{"formula": "C₉H₇N₅", "sg": "No. 2", "xc": "HSE06", "calculated band-gap energy [eV]": 4.65}